First-principles data

formula	space group	system	method	remark	result
La3 Se6 Y2	R-3m	-	r2SCAN+rVV10	-	plasma frequency 2.94 eV; Fermi velocity v$_F$ (rms) 5.14 ×10⁵ m/s; product of resistivity and mean free path 31.3 ×10⁻¹⁶ Ω m²; plasma frequency along the direction where it is lowest 0.29 eV; Drude plasma energy (maximum over directions) 3.60 eV; resistivity scaling figure of merit ρλ for the best axis 21.0 ×10⁻¹⁶ Ω m²
alpha-Si3N4	P31c	Be on Si's site, site 6c at 0.09 0.83 0.29	DD-RSH-CAM	further charges may be stable	full width at half maximum of the emission band at 300 K for electron capture at charge -1 0.75 eV